Computed values

compound & space group & case & theory & v_median of heat carriers along the axis of smallest κ [km/s] & median relaxation time of heat-carrying phonons along the lowest-κ direction [ps] \\
\hline
CrGaPt2O8 & Cmmm, no. 65 & absolute temperature 300 K & r2SCAN meta-GGA & 2.5 & 20 \\